Simulation summary

With PET-OMat-S (machine-learned potential), we obtain for Bi2YInO6 (space group Pc) (+2.4% biaxial strain in the (001) plane) a volume of 15.5 Å³/atom.
With DFT-r2SCAN, we obtain for Ca4InGe3 (space group Pmm2) a CIELAB lightness L* of 70, an a* coordinate in CIELAB color space of 0.00, a colour coordinate b* of -8 and a chroma (C*_ab) of 8.